First-principles data

In3Sr2Ba, (101) surface slab, about 8 Å thick ({310} on the underlying cubic axes) / HSE12s / calculated Eg: 0.0 eV
orthorhombic AgRbCsCl4 (space group Cmcm) / DFT-HSE06 / calculated Eg: 0.0 eV
monoclinic Rb3CaAs2O8 (space group C2/m) / DFT-r2SCAN / calculated Eg: 1.3 eV
Zr2VSb (space group P4/mmm), on the lattice of Zr2NbSb / optB88-vdW / calculated Eg: 0.0 eV